Computed values

* Ga2AlB2As5 [Imm2]: GGA-PBEsol mean atomic volume 18.7 Å^3/atom
* chalcopyrite CdSnP2 [I-42d]: r2SCAN+rVV10 phonon free energy at 50 K 37 meV per atom, phonon free energy at 100 K 32 meV per atom, phonon free energy at 200 K 13 meV per atom, phonon free energy at 298 K -16 meV per atom, phonon free energy at 600 K -147 meV per atom, phonon free energy at 1000 K -379 meV per atom
* Ge2AsTe6 [C2/c]: r2SCAN+rVV10 D(EF) with spin-orbit interaction 0.41 per eV per atom
* Ba3NbP3O [Pnma]: r2SCAN+rVV10 hydrostatic pressure coefficient of the energy gap -0.3 meV/GPa, theoretical band gap volume deformation potential 0.01 eV, incompressibility K 45.0 GPa
* SrSnOSe [Pnma]: r2SCAN+rVV10 electric field gradient Vzz at Sr 5.87 ×10²¹ V/m², EFG asymmetry parameter η at the Sr site 0.43, Sr quadrupolar coupling constant CQ (absolute value) 43.3 MHz, max. NQR freq. (Sr) 7.11 MHz, electric field gradient Vzz at Sn -27.4 ×10²¹ V/m², EFG asymmetry parameter η at the Sn site 0.09
* Zr3GeO8 [I-42m]: r²SCAN ratio of bulk to shear moduli (K/G) 3.41, longitudinal sound velocity 7.14 km s⁻¹, transverse acoustic velocity 3.28 km s⁻¹, average sound velocity 3.69 km s⁻¹, Debye temperature 495 K, amorphous limit of the lattice thermal conductivity 1.5 W/mK
* L10 NbIr (101)/monoclinic HgCdO2 (11-1) interface: r2SCAN+rVV10 (remark: this method failed a lab check: work of separation) interface separation energy 3.36 J m⁻²
* Sr4AsI5 [C2/m]: rev-vdW-DF2 (remark: doubtful) electron effective mass m* 0.47 m₀
* TiRhBi [F-43m]: GGA-PBEsol electron effective mass m* 0.66 m₀
* CsZnInCl6 [P312]: r²SCAN modulus of rigidity (Hill average) 7.54 GPa, aggregate Young's modulus Y (VRH) 20.04 GPa, elastic constant C11 38.02 GPa, elastic constant C12 17.50 GPa, elastic constant C13 12.55 GPa
* La2Cu3ZnAl4 [P-4m2]: r²SCAN (remark: metallic, and in good metals electrons carry most of the heat) ratio of bulk to shear moduli (K/G) 1.91, longitudinal sound velocity 5.13 km s⁻¹, transverse acoustic velocity 2.85 km s⁻¹, average sound velocity 3.17 km s⁻¹, Debye temperature 354 K, amorphous limit of the lattice thermal conductivity 0.85 W/mK
* amorphous Si72Ca28 oxide: r2SCAN+rVV10 (remark: a learned potential made the glass) constant-volume specific heat (harmonic approximation, 500 K) 0.932 J g⁻¹ K⁻¹, constant-volume specific heat (harmonic approximation, 600 K) 0.986 J g⁻¹ K⁻¹
* ordered Ti0.5Hf0.5C [R-3m]: r²SCAN lowest zone-center optical phonon frequency (negative if imaginary) 194.3 cm^-1, phonon-induced electrical resistivity parallel to the basal plane at 300 K 14.37 uOhm cm, phonon contribution to the c-axis resistivity at 300 K 13.11 uOhm cm, electron-phonon coupling constant λ 0.216, electronic mean free path at T = 300 K 20.46 nm
* Cs3SnF7 [P4/mbm]: r2SCAN + SOC valence-band spin-splitting energy 0.00 meV, valence-band spin-splitting strength αv 0.00 eV Å, spin-orbit-induced spin splitting in the conduction band 0.00 meV, conduction-band spin-splitting coefficient α 0.00 eV Å
* In7AlAs8 [F-43m], Cd on Al's site: the study of a defect (r2SCAN+rVV10, against HSE06's band edges) energy of formation of the defect with the Fermi energy at the gap centre, in the growth limit that favours it 0.21 eV, ΔHf of the defect at EF = E_VBM + Eg/2 on its energetically preferred site, in its most favorable growth limit 0.21 eV
* BiScO3 [R3c]: r2SCAN+rVV10 formation energy per atom -2.61 eV atom⁻¹